| crystal | symmetry | case | functional | remark | result |
|---|---|---|---|---|---|
| ordered PbGe0.5Si0.5O4 | C2/m | - | SevenNet-0+D3(BJ) (machine-learned potential) | - | frequency of the lowest Γ-point optical mode (negative values denote imaginary frequencies) 49.59 cm-1 |
| Ca2Sn2SiP | P4mm | - | DFT-r2SCAN | - | crystal density 3.923 g/cm³; average nearest-neighbor distance 2.630 angstrom; lattice constant a 4.227 angstrom; cell length c 8.922 angstrom; avg. 1NN shell distance (Si site) 2.481 angstrom |
| La2GaAs | Cmcm | - | r²SCAN+rVV10 | - | mean net atomic charge of La from Bader analysis 1.51 e; mean net atomic charge of Ga from Bader analysis -1.25 e; mean net atomic charge of As from Bader analysis -1.77 e |
| CaGa2O4 | Pna21 | oxygen vacancy (VO), at (0.09, 0.13, 0.52) on Wyckoff site 4a, growth optimized to form this defect | r²SCAN with HSE06 band edges | further charges may be stable | formation energy at the VBM for charge state +2 -4.91 eV; formation energy at the VBM for charge state +1 -1.49 eV; formation energy at the VBM for charge state 0 0.99 eV |
| ScMgSi | I4/mmm | - | DFT-r2SCAN | - | Sc 3d partial density of states at the Fermi level per eV per Sc atom 0.58; Si 3p partial density of states at the Fermi level per eV per Si atom 0.21 |
| Rb2K3TcO6 | C2/m | - | DFT-r2SCAN | - | distance to the convex hull 0.0 meV per atom; E_coh 3.93 eV per atom; crystal density 3.88 g/cm³ |
| Ag4Zn2Al | Cmmm | - | DFT-r2SCAN | - | principal component of the electric field gradient at the zinc site 0.35 ×10²¹ V/m²; EFG asymmetry parameter η at the Zn site 0.83; magnitude of the Zn quadrupole coupling constant 1.02 MHz; highest Zn NQR frequency 0.277 MHz; principal component of the electric field gradient at the aluminum site 1.36 ×10²¹ V/m²; EFG asymmetry parameter η at the Al site 0.27 |
| Nb2Pd9Al | P4/mmm | - | DFT-r2SCAN | - | Nb 4d electron count per atom (filled states) 4.0; occupied Nb 4d band center relative to the Fermi level -3.66 eV; Pd 4d electron count per atom (filled states) 9.2; occupied Pd 4d band center relative to the Fermi level -3.85 eV; Al 3p electron count per atom (filled states) 2.0; occupied Al 3p band center relative to the Fermi level -4.26 eV |